At the r2SCAN level, MgTaCo2 in Fm-3m shows an E above hull of 13 meV atom⁻¹, an atomisation energy per atom of 4.87 eV per atom, a N(E<sub>F</sub>) of 0.28 per eV per atom, an unrenormalized Sommerfeld coefficient γ<sub>0</sub> of 2.68 mJ/(mol K²), a theoretical density of 9.76 g/cm3 and a formation energy E<sub>f</sub> calculated with spin–orbit coupling (SOC) of -0.093 eV per atom.
At the r2SCAN level, Zn<sub>2</sub>FeMn in I4/mmm shows an E above hull of 24 meV atom⁻¹, an atomisation energy per atom of 2.76 eV per atom, a N(E<sub>F</sub>) of 0.50 per eV per atom, an unrenormalized Sommerfeld coefficient γ<sub>0</sub> of 4.72 mJ/(mol K²) and a theoretical density of 7.66 g/cm3.
At the r2SCAN level, Zn<sub>5</sub>Ag<sub>4</sub>Sc<sub>2</sub> in Fmmm shows an E above hull of 94 meV atom⁻¹, an atomisation energy per atom of 2.60 eV per atom, a N(E<sub>F</sub>) of 0.57 per eV per atom, an unrenormalized Sommerfeld coefficient γ<sub>0</sub> of 14.9 mJ/(mol K²) and a theoretical density of 7.10 g/cm3.
According to r2SCAN, AlInCu<sub>2</sub>Ni<sub>2</sub>Zr<sub>2</sub> in P-4m2 has an E above hull of 11 meV atom⁻¹, an atomisation energy per atom of 4.76 eV per atom, a N(E<sub>F</sub>) of 0.41 per eV per atom, an unrenormalized Sommerfeld coefficient γ<sub>0</sub> of 7.68 mJ/(mol K²) and a theoretical density of 7.80 g/cm3.
At the r2SCAN level, Cu<sub>8</sub>Mg<sub>3</sub>Ca in R3m shows an E above hull of 4 meV atom⁻¹, an atomisation energy per atom of 3.32 eV per atom, a N(E<sub>F</sub>) of 0.40 per eV per atom, an unrenormalized Sommerfeld coefficient γ<sub>0</sub> of 11.4 mJ/(mol K²) and a theoretical density of 5.83 g/cm3.
According to r2SCAN, Mg<sub>2</sub>CaGe in P4/nmm has an E above hull of 94 meV atom⁻¹, an atomisation energy per atom of 2.75 eV per atom, a N(E<sub>F</sub>) of 0.14 per eV per atom, an unrenormalized Sommerfeld coefficient γ<sub>0</sub> of 1.28 mJ/(mol K²) and a theoretical density of 2.76 g/cm3.
According to r2SCAN+rVV10, Ca2Sc3Sb4 in P21/c has an E above hull of 3 meV atom⁻¹, an atomisation energy per atom of 4.29 eV per atom, a N(E<sub>F</sub>) of 0.45 per eV per atom, an unrenormalized Sommerfeld coefficient γ<sub>0</sub> of 9.54 mJ/(mol K²), a theoretical density of 5.04 g/cm3 and a formation energy E<sub>f</sub> calculated with spin–orbit coupling (SOC) of -1.151 eV per atom.
According to r2SCAN, Zr<sub>4</sub>YN<sub>4</sub> in I4/m has an E above hull of 37 meV atom⁻¹, an atomisation energy per atom of 6.85 eV per atom, a N(E<sub>F</sub>) of 0.33 per eV per atom, an unrenormalized Sommerfeld coefficient γ<sub>0</sub> of 7.02 mJ/(mol K²) and a theoretical density of 6.71 g/cm3.
According to r2SCAN, Cu<sub>3</sub>AsS in P2<sub>1</sub>/m has an E above hull of 56 meV atom⁻¹, an atomisation energy per atom of 3.59 eV per atom, a N(E<sub>F</sub>) of 0.44 per eV per atom, an unrenormalized Sommerfeld coefficient γ<sub>0</sub> of 5.15 mJ/(mol K²) and a theoretical density of 5.93 g/cm3.
At the r2SCAN level, In<sub>3</sub>PtSr in Pnma shows an E above hull of 30 meV atom⁻¹, an atomisation energy per atom of 3.59 eV per atom, a N(E<sub>F</sub>) of 0.31 per eV per atom, an unrenormalized Sommerfeld coefficient γ<sub>0</sub> of 3.65 mJ/(mol K²), a theoretical density of 8.36 g/cm3 and a formation energy E<sub>f</sub> calculated with spin–orbit coupling (SOC) of -0.651 eV per atom.
According to r2SCAN, Ir<sub>5</sub>Fe in Amm2 has an E above hull of 71 meV atom⁻¹, an atomisation energy per atom of 6.73 eV per atom, a N(E<sub>F</sub>) of 0.92 per eV per atom, an unrenormalized Sommerfeld coefficient γ<sub>0</sub> of 13.08 mJ/(mol K²), a theoretical density of 20.18 g/cm3 and a formation energy E<sub>f</sub> calculated with spin–orbit coupling (SOC) of -0.018 eV per atom.
At the r2SCAN level, Pt5SiBi in P4/mmm shows an E above hull of 72 meV atom⁻¹, an atomisation energy per atom of 5.40 eV per atom, a N(E<sub>F</sub>) of 0.50 per eV per atom, an unrenormalized Sommerfeld coefficient γ<sub>0</sub> of 8.19 mJ/(mol K²), a theoretical density of 17.16 g/cm3 and a formation energy E<sub>f</sub> calculated with spin–orbit coupling (SOC) of -0.262 eV per atom.
At the r2SCAN+rVV10 level, ZrMnTlTe<sub>3</sub> in Cmcm shows an E above hull of 8 meV atom⁻¹, an atomisation energy per atom of 3.95 eV per atom, a N(E<sub>F</sub>) of 0.35 per eV per atom, an unrenormalized Sommerfeld coefficient γ<sub>0</sub> of 4.86 mJ/(mol K²), a theoretical density of 7.03 g/cm3 and a formation energy E<sub>f</sub> calculated with spin–orbit coupling (SOC) of -0.700 eV per atom.
According to r2SCAN+rVV10, La<sub>6</sub>Ge<sub>2</sub>SbSe<sub>3</sub> in C2/m has an E above hull of 17 meV atom⁻¹, an atomisation energy per atom of 5.46 eV per atom, a N(E<sub>F</sub>) of 0.22 per eV per atom, an unrenormalized Sommerfeld coefficient γ<sub>0</sub> of 6.2 mJ/(mol K²), a theoretical density of 6.10 g/cm3 and a formation energy E<sub>f</sub> calculated with spin–orbit coupling (SOC) of -1.764 eV per atom.
According to r2SCAN, Cu<sub>2</sub>PtPdSc<sub>4</sub> in R-3m has an E above hull of 3 meV atom⁻¹, an atomisation energy per atom of 4.92 eV per atom, a N(E<sub>F</sub>) of 0.67 per eV per atom, an unrenormalized Sommerfeld coefficient γ<sub>0</sub> of 12.64 mJ/(mol K²), a theoretical density of 7.27 g/cm3 and a formation energy E<sub>f</sub> calculated with spin–orbit coupling (SOC) of -0.712 eV per atom.
According to r2SCAN, Sc2In3 in P4/m has an E above hull of 19 meV atom⁻¹, an atomisation energy per atom of 3.53 eV per atom, a N(E<sub>F</sub>) of 0.66 per eV per atom, an unrenormalized Sommerfeld coefficient γ<sub>0</sub> of 7.85 mJ/(mol K²) and a theoretical density of 6.39 g/cm3.
At the r2SCAN level, Ni<sub>4</sub>BP in C2/c shows an E above hull of 72 meV atom⁻¹, an atomisation energy per atom of 5.05 eV per atom, a N(E<sub>F</sub>) of 0.49 per eV per atom, an unrenormalized Sommerfeld coefficient γ<sub>0</sub> of 6.96 mJ/(mol K²) and a theoretical density of 7.80 g/cm3.
At the r2SCAN level, Ca2Zn3 in Immm shows an E above hull of 4 meV atom⁻¹, an atomisation energy per atom of 2.00 eV per atom, a N(E<sub>F</sub>) of 0.55 per eV per atom, an unrenormalized Sommerfeld coefficient γ<sub>0</sub> of 6.45 mJ/(mol K²) and a theoretical density of 4.10 g/cm3.
At the r2SCAN level, Al<sub>20</sub>Cr<sub>2</sub>Ca in Fd-3m shows an E above hull of 6 meV atom⁻¹, an atomisation energy per atom of 3.63 eV per atom, a N(E<sub>F</sub>) of 0.34 per eV per atom, an unrenormalized Sommerfeld coefficient γ<sub>0</sub> of 18.6 mJ/(mol K²) and a theoretical density of 3.05 g/cm3.
According to r2SCAN, Co<sub>2</sub>LaGe in P6<sub>3</sub>/mmc has an E above hull of 193 meV atom⁻¹, an atomisation energy per atom of 4.60 eV per atom, a N(E<sub>F</sub>) of 0.86 per eV per atom, an unrenormalized Sommerfeld coefficient γ<sub>0</sub> of 8.12 mJ/(mol K²) and a theoretical density of 7.12 g/cm3.
According to r2SCAN+rVV10, BiRhSr<sub>2</sub>N in P4/mmm has an E above hull of 69 meV atom⁻¹, an atomisation energy per atom of 4.16 eV per atom, a N(E<sub>F</sub>) of 0.51 per eV per atom, an unrenormalized Sommerfeld coefficient γ<sub>0</sub> of 6.05 mJ/(mol K²), a theoretical density of 6.86 g/cm3 and a formation energy E<sub>f</sub> calculated with spin–orbit coupling (SOC) of -0.757 eV per atom.
At the r2SCAN level, SnInPt<sub>4</sub>La<sub>2</sub> in P-3m1 shows an E above hull of 32 meV atom⁻¹, an atomisation energy per atom of 5.55 eV per atom, a N(E<sub>F</sub>) of 0.50 per eV per atom, an unrenormalized Sommerfeld coefficient γ<sub>0</sub> of 9.36 mJ/(mol K²), a theoretical density of 12.15 g/cm3 and a formation energy E<sub>f</sub> calculated with spin–orbit coupling (SOC) of -0.978 eV per atom.
According to r2SCAN, Ga<sub>4</sub>Rh<sub>2</sub>Ca<sub>3</sub> in C2/m has an E above hull of 61 meV atom⁻¹, an atomisation energy per atom of 3.81 eV per atom, a N(E<sub>F</sub>) of 0.39 per eV per atom, an unrenormalized Sommerfeld coefficient γ<sub>0</sub> of 8.28 mJ/(mol K²) and a theoretical density of 5.32 g/cm3.
According to r2SCAN+U+rVV10, lead manganite (PbMnO3) in P2/c has an E above hull of 132 meV atom⁻¹, a N(E<sub>F</sub>) of 0.11 per eV per atom, an unrenormalized Sommerfeld coefficient γ<sub>0</sub> of 1.25 mJ/(mol K²), a theoretical density of 7.29 g/cm3 and a formation energy E<sub>f</sub> calculated with spin–orbit coupling (SOC) of -1.498 eV per atom.
According to r2SCAN, Al<sub>4</sub>Ag<sub>5</sub> in P-1 has an E above hull of 21 meV atom⁻¹, an atomisation energy per atom of 3.22 eV per atom, a N(E<sub>F</sub>) of 0.19 per eV per atom, an unrenormalized Sommerfeld coefficient γ<sub>0</sub> of 4.05 mJ/(mol K²) and a theoretical density of 7.28 g/cm3.
According to r2SCAN+rVV10, PdTiSe₄ in P2/m has an E above hull of 65 meV atom⁻¹, an atomisation energy per atom of 4.11 eV per atom, a N(E<sub>F</sub>) of 0.26 per eV per atom, an unrenormalized Sommerfeld coefficient γ<sub>0</sub> of 3.60 mJ/(mol K²) and a theoretical density of 5.99 g/cm3.
According to r2SCAN, In<sub>2</sub>AuBa<sub>6</sub>N in P2<sub>1</sub>/c has an E above hull of 33 meV atom⁻¹, an atomisation energy per atom of 3.08 eV per atom, a N(E<sub>F</sub>) of 0.42 per eV per atom, an unrenormalized Sommerfeld coefficient γ<sub>0</sub> of 9.9 mJ/(mol K²), a theoretical density of 5.25 g/cm3 and a formation energy E<sub>f</sub> calculated with spin–orbit coupling (SOC) of -0.554 eV per atom.
At the r2SCAN level, Ti9NbAl2 in P4/mmm shows an E above hull of 63 meV atom⁻¹, an atomisation energy per atom of 4.78 eV per atom, a N(E<sub>F</sub>) of 1.14 per eV per atom, an unrenormalized Sommerfeld coefficient γ<sub>0</sub> of 32.3 mJ/(mol K²) and a theoretical density of 4.73 g/cm3.
At the r2SCAN level, RuMg<sub>2</sub>Er<sub>2</sub> in I4/mmm shows an E above hull of 0.0 meV atom⁻¹, a N(E<sub>F</sub>) of 0.46 per eV per atom, an unrenormalized Sommerfeld coefficient γ<sub>0</sub> of 5.40 mJ/(mol K²) and a theoretical density of 6.97 g/cm3.
At the r2SCAN level, AgNi<sub>3</sub>N in Pm-3m shows an E above hull of 9 meV atom⁻¹, an atomisation energy per atom of 4.32 eV per atom, a N(E<sub>F</sub>) of 0.64 per eV per atom, an unrenormalized Sommerfeld coefficient γ<sub>0</sub> of 7.60 mJ/(mol K²) and a theoretical density of 9.07 g/cm3.
At the r2SCAN level, Fe<sub>2</sub>CrV<sub>3</sub> in P4/mmm shows an E above hull of 11 meV atom⁻¹, an atomisation energy per atom of 4.54 eV per atom, a N(E<sub>F</sub>) of 0.62 per eV per atom, an unrenormalized Sommerfeld coefficient γ<sub>0</sub> of 8.76 mJ/(mol K²) and a theoretical density of 6.84 g/cm3.
At the r2SCAN level, ZnAuAgSc in F-43m shows an E above hull of 51 meV atom⁻¹, an atomisation energy per atom of 3.40 eV per atom, a N(E<sub>F</sub>) of 0.51 per eV per atom, an unrenormalized Sommerfeld coefficient γ<sub>0</sub> of 4.80 mJ/(mol K²), a theoretical density of 9.96 g/cm3 and a formation energy E<sub>f</sub> calculated with spin–orbit coupling (SOC) of -0.467 eV per atom.